Simulation summary

r2SCAN+U gives LuUO4 (R-3m) a largest spin moment within a sphere of 0.86 μB.
r2SCAN+rVV10 gives the P6_3mc ZnO(0001)B/F-43m BP(111)A interface, coincidence cell 2 a work of separation of 3.61 J/m², a shortest distance across of 1.50 Å and an interface dipole of -0.633 eV.
r²SCAN predicts that HgMoO4 (P2/c) (temperature: 300) has a lattice thermal conductivity in its best direction at 300 K by the Boltzmann equation in r2SCAN of 2.85 W/(m K), a mean lattice thermal conductivity with one isotope of each element at 300 K by the Boltzmann equation in r2SCAN of 1.89 W/(m K), a share of the heat-carrying phonons' scattering that is by four-phonon collisions at 300 K by the Boltzmann equation in r2SCAN of 12.7 %, a free path beyond which half of the heat is carried at 300 K by the Boltzmann equation in r2SCAN of 2.7 nm, a lattice thermal conductivity along a at 300 K by the Boltzmann equation in r2SCAN of 1.83 W/(m K) and a lattice thermal conductivity along b at 300 K by the Boltzmann equation in r2SCAN of 0.98 W/(m K).
r²SCAN predicts that V2CoSi (Ama2) has a Curie Weiss temperature of 117 K.
r²SCAN predicts that Li2NpS3 (C2/m) has a nearest neighbours (Li–S) of 2.66 Å and a nearest neighbours (Np–S) of 2.69 Å.
r²SCAN gives Cs3Er(AsO4)2 (P-3m1) an electrons per atom (filled shells, Cs 5p) of 5.9, a band centre from the valence band top (filled shells, Cs 5p) of -6.43 eV, an electrons per atom (filled shells, Er 5d) of 1.2, a band centre from the valence band top (filled shells, Er 5d) of -2.97 eV, an electrons per atom (filled shells, As 4s) of 0.5 and a band centre from the valence band top (filled shells, As 4s) of -7.84 eV.
r2SCAN with HSE06 band edges predicts that a Mg-on-La substitution (MgLa) in La2SiO5 (P2_1/c) (4e (0.01, 0.12, 0.23), under optimal growth conditions for forming this defect) (remark: further charges may be stable) has a formation energy with Fermi level at valence band top (charge +2) of 0.09 eV, a formation energy with Fermi level at valence band top (charge +1) of 1.08 eV, a formation energy with Fermi level at valence band top (charge 0) of 2.77 eV and a formation energy with Fermi level at valence band top (charge -1) of 3.87 eV.
r²SCAN predicts that Ni8Rh6Pt (P-1) has a sizes of spin moments (with spin-orbit coupling, Ni) of 0.98 μB, a sizes of spin moments (with spin-orbit coupling, Rh) of 0.87 μB, a sizes of spin moments (with spin-orbit coupling, Pt) of 0.38 μB and a net spin moment (with spin-orbit coupling) of 12.72 μB per formula unit.
PBEsol+DMFT at 600 K with a fixed double counting gives LaFeSiH (P4/nmm) (double counting: fixed, bands: pbesol, kelvin: 600) a magnetic ions' share of the states at the poorer edge of the gap by DMFT, taken as 0 if there is no gap or a wide band sets it of 0.00 %.
r²SCAN gives a Ti3Cu4(101) slab (I4/mmm) (terminated by Ti over Cu and Ti and, on the other side, terminated by Cu over Ti) a mean surface energy of 2.33 J/m² and a mean tensile surface stress averaged over directions of 2.0 N/m.
r2SCAN + spin-orbit coupling gives Rb2Li2P2Se6 (C2/m) a valence spin splitting of 0.00 meV, a valence spin splitting coefficient α of 0.00 eV Å, a conduction spin splitting of 0.00 meV and a conduction spin splitting coefficient α of 0.00 eV Å.
SCAN gives Zr2InAl (P4/mmm) (-1% (100) biaxial strain) a density of states within about 0.2 eV of the Fermi level of 0.615 states/eV per atom, a mean Fermi velocity of 4.324 10⁵ m/s, an energy relative to the unstrained cell of 3.146 meV/atom and a mean in-plane stress, positive in tension of -2.146 GPa.
GGA-PBEsol predicts that chalcopyrite CuGaS2 (I-42d) (-3.6% biaxial strain in the (110) plane) has a calculated smallest direct gap of 0.981 eV. Experiment gives unstrained CuGaS2 (chalcopyrite, I-42d) a band gap of 2.5 eV (298 K, direct).
r²SCAN predicts that Fe3Pd4Cu (I4/mmm) has a plasma frequency of 5.64 eV, a rms Fermi velocity of 5.25 ×10⁵ m/s, a resistivity times mean free path of 11.8 ×10⁻¹⁶ Ω m², a lowest plasma frequency of 5.51 eV, a highest plasma frequency of 5.89 eV and a resistivity times mean free path along best axis of 11.7 ×10⁻¹⁶ Ω m².
r2SCAN+rVV10 gives Rb3TaPoSe3 (R3m) an energy above hull of 37 meV/atom, a cohesive energy of 3.83 eV/atom, a density of 4.91 g/cm³ and a formation energy with spin-orbit coupling of -1.135 eV/atom.
HSE predicts that Li2PtH6 (Fm-3m) (-2% strain applied along the [110] axis) has a volume of 8.1 Å³ per atom.
HSE06 + spin-orbit coupling gives n-type conduction in ZnAl2Se2S2 (C2) a Seebeck coefficient at 300 K (doping 1e+18 per cm³) of -339 μV/K, a Seebeck coefficient at 300 K (doping 1e+19 per cm³) of -158 μV/K and a Seebeck coefficient at 300 K (doping 1e+20 per cm³) of -55 μV/K.
r2SCAN+rVV10 predicts that C7H7CuINO2 (P21/c) has an energy above hull of 176 meV/atom, a cohesive energy of 4.84 eV/atom, a density of 2.56 g/cm³ and a formation energy with spin-orbit coupling of -0.290 eV/atom.
r2SCAN with HSE06's shift predicts that Al–La–O–N glass (22.7 at.% Al, 22.7 at.% La, 27.9 at.% O and 26.8 at.% N) (remark: a learned potential made the glass) has a calculated Tauc gap of 3.394 eV and a refractive index at 633 nm of 2.215.
r²SCAN gives MnFe6Ga (P-6m2) a volume of 12.1 Å³ per atom.
r²SCAN gives Mn2Pd3Pt (Cmmm) an electrons per atom (filled shells, Mn 3d) of 5.4, a band centre from the Fermi level (filled shells, Mn 3d) of -3.24 eV, an electrons per atom (filled shells, Pd 4d) of 9.4, a band centre from the Fermi level (filled shells, Pd 4d) of -2.98 eV, an electrons per atom (filled shells, Pt 5d) of 9.1 and a band centre from the Fermi level (filled shells, Pt 5d) of -3.07 eV.
r2SCAN+rVV10 shifted to the HSE06 gap predicts that CsRbCuBr4 (P2_1/m) has a refractive index at long wavelengths of 1.88, an electronic permittivity of 3.53, a refractive index at 589 nm of 1.84, a birefringence at long wavelengths of 0.270, a birefringence at 589 nm of 0.613 and an onset of direct absorption at 1 per μm of 1.64 eV.
r²SCAN predicts that CoNi2 (I4_1/amd) has a reflectance (450 nm) of 67 %, a reflectance (550 nm) of 65 %, a reflectance (633 nm) of 68 % and a reflectance (650 nm) of 68 %.
r²SCAN gives a Zr4NbC5(101) slab (I4/mmm) (terminated by a half-occupied layer of C over Zr, C, Zr, C and Nb) a tensile surface stress averaged over directions of 0.2 N/m.
r2SCAN+U+rVV10 predicts that CsFe2PdCl8 (C2/m) has an energy above hull of 99 meV/atom and a density of 3.11 g/cm³.
r2SCAN with HSE06 band edges predicts that interstitial H in Ti2SnO6 (P-31m) (in the growth that favours it most) has a formation energy with Fermi level in mid gap of -0.84 eV.
r²SCAN gives CsP2AtO8 (C2/m) a hole mass (at 17° from [10−1]) of 2.7 m_e, a hole mass (at 13° from [101]) of 4.5 m_e and a hole mass (along b) of 4.6 m_e.
r²SCAN gives SrGaO(BO3) (Pbam) an electron density of states mass of 0.50 m_e, an effective density of conduction states at 300 K of 8.9e+18 per cm³, a distance to the next conduction band of 0.48 eV, a hole mass of 4.9 m_e, a hole density of states mass of 4.4 m_e and an effective density of valence states at 300 K of 2.3e+20 per cm³.
r2SCAN+D4 predicts that N2IBrCl2 (P-1) has a formation energy of -0.21 eV per atom.
r2SCAN+rVV10 with HSE06 band edges predicts that the I-42d AgInTe2(001)/I4/mmm Sr4P2O(001) heterointerface has a valence offset (film less substrate) of 0.07 eV and a conduction offset (film less substrate) of -1.04 eV.
HSE predicts that pseudowollastonite-type SrSiO3 has a formation energy of -3.13 eV per atom. In experiments on it, the formation enthalpy is -3.3832 eV/atom (298 K).
r2SCAN+rVV10 predicts that C4H12Cl2CoN20 (P4nc) has an electrons per atom (filled shells, H 1s) of 0.4, a band centre from the valence band top (filled shells, H 1s) of -8.95 eV, an electrons per atom (filled shells, Cl 3p) of 5.6 and a band centre from the valence band top (filled shells, Cl 3p) of -2.69 eV.